EAM (force field) run on MgTiAuAg (F-43m) finished: Voigt–Reuss–Hill shear modulus = 22.47 GPa, VRH Young's modulus = 63.22 GPa, C11 = 119.2 GPa, C12 = 110.5 GPa, C44 = 55.92 GPa, VRH Poisson's ratio = 0.407
DFT (LDA) run on Tl2HCl (P4/mmm) finished: Voigt–Reuss–Hill shear modulus = 8.33 GPa, VRH Young's modulus = 22.70 GPa, C11 = 38.58 GPa, C12 = 36.53 GPa, C13 = 5.42 GPa, C33 = 74.84 GPa
PET-OMAD-S (machine-learned potential) run on Sc4Te5Se (C2) finished: Voigt–Reuss–Hill shear modulus = 24.89 GPa, VRH Young's modulus = 64.38 GPa, highest zone-center phonon frequency of the computed cell = 268.9 cm-1, alloy formation enthalpy from the R-3c parent compounds Sc2Se3 and Sc2Te3 = 9.135 meV per atom, VRH Poisson's ratio = 0.293, aggregate compressional wave velocity V_P = 4.021 km/s
SevenNet-0 (machine-learned potential) run on Zr2RhGe (P21/m) finished: Voigt–Reuss–Hill shear modulus = 26.59 GPa, VRH Young's modulus = 74.91 GPa, VRH Poisson's ratio = 0.408, aggregate compressional wave velocity V_P = 4.692 km/s, transverse elastic wave velocity in the polycrystal = 1.845 km/s, Debye temperature (elastic) = 233.2 K
DFT (LDA) run on Al4PN3 (P-43m) finished: Voigt–Reuss–Hill shear modulus = 89.69 GPa, VRH Young's modulus = 226.1 GPa, highest zone-center phonon frequency of the computed cell = 580.6 cm-1, alloy formation enthalpy from the F-43m parent compounds AlP and AlN = 284.0 meV per atom, VRH Poisson's ratio = 0.260, H_V (empirical estimate) = 13.54 GPa
rVV10 run on BiSb3SeTe5 (Cm) finished: Voigt–Reuss–Hill shear modulus = 19.90 GPa, VRH Young's modulus = 50.02 GPa, highest zone-center phonon frequency of the computed cell = 156.7 cm-1, alloy formation enthalpy from the C2/m parent compounds Sb4SeTe5 and Bi4SeTe5 = 2.932 meV per atom, VRH Poisson's ratio = 0.257
EAM (force field) run on CoPdPt6Ni6 (Cm) finished: Voigt–Reuss–Hill shear modulus = 59.96 GPa, VRH Young's modulus = 163.5 GPa, VRH Poisson's ratio = 0.364, aggregate compressional wave velocity V_P = 4.253 km/s, transverse elastic wave velocity in the polycrystal = 1.969 km/s, Debye temperature (elastic) = 281.2 K
PET-OMAD-S (machine-learned potential) run on YCu2Si2 (I4/mmm) finished: Voigt–Reuss–Hill shear modulus = 70.78 GPa, VRH Young's modulus = 176.4 GPa, C11 = 206.8 GPa, C12 = 51.99 GPa, C13 = 78.78 GPa, C33 = 214.3 GPa
PET-OMAD-S (machine-learned potential) run on Hg3PbSe4 (P-43m) finished: Voigt–Reuss–Hill shear modulus = 5.24 GPa, VRH Young's modulus = 15.14 GPa, highest zone-center phonon frequency of the computed cell = 156.9 cm-1, alloy formation enthalpy from the F-43m parent compounds HgSe and PbSe = 17.87 meV per atom, VRH Poisson's ratio = 0.444, aggregate compressional wave velocity V_P = 2.626 km/s
PET-MAD-S 1.6 (machine-learned potential) run on SrB2S4 (R-3) finished: Voigt–Reuss–Hill shear modulus = 10.64 GPa, VRH Young's modulus = 28.49 GPa, C11 = 77.43 GPa, C12 = 37.37 GPa, C13 = 11.21 GPa, C33 = 30.94 GPa
DFT-PBEsol run on ordered Cd0.5Hg0.5S0.75Te0.25 (Pm) finished: Voigt–Reuss–Hill shear modulus = 14.07 GPa, VRH Young's modulus = 38.81 GPa, highest zone-center phonon frequency of the computed cell = 275.1 cm-1, VRH Poisson's ratio = 0.380, aggregate compressional wave velocity V_P = 3.340 km/s, transverse elastic wave velocity in the polycrystal = 1.472 km/s
EAM (force field) run on TiCo3Pd5 (Imm2) finished: Voigt–Reuss–Hill shear modulus = 54.67 GPa, VRH Young's modulus = 148.9 GPa, VRH Poisson's ratio = 0.362, aggregate compressional wave velocity V_P = 5.034 km/s, transverse elastic wave velocity in the polycrystal = 2.342 km/s, Debye temperature (elastic) = 325.7 K
PET-OMat-S (machine-learned potential) run on PtSbTe (Pmn21) finished: Voigt–Reuss–Hill shear modulus = 22.37 GPa, VRH Young's modulus = 61.96 GPa, VRH Poisson's ratio = 0.385, aggregate compressional wave velocity V_P = 3.522 km/s, transverse elastic wave velocity in the polycrystal = 1.522 km/s, Debye temperature (elastic) = 174.0 K
SevenNet-l3i5 (machine-learned potential) run on ordered NaInAs0.75P0.25 (P1) finished: Voigt–Reuss–Hill shear modulus = 9.82 GPa, VRH Young's modulus = 25.85 GPa, highest zone-center phonon frequency of the computed cell = 226.4 cm-1, alloy formation enthalpy from the C2/m parent compounds NaInP and NaInAs = -2.021 meV per atom, VRH Poisson's ratio = 0.316, aggregate compressional wave velocity V_P = 3.008 km/s
PET-OMAD-S (machine-learned potential) run on Al3NP2 (Imm2) finished: Voigt–Reuss–Hill shear modulus = 53.12 GPa, VRH Young's modulus = 136.5 GPa, VRH Poisson's ratio = 0.284, H_V (empirical estimate) = 8.021 GPa, aggregate compressional wave velocity V_P = 8.171 km/s, transverse elastic wave velocity in the polycrystal = 4.484 km/s
MACE-MPA-0 (machine-learned potential) run on Pt3Ni5 (I-4m2) finished: Voigt–Reuss–Hill shear modulus = 84.45 GPa, VRH Young's modulus = 224.4 GPa, C11 = 285.2 GPa, C12 = 184.2 GPa, C13 = 180.2 GPa, C33 = 304.0 GPa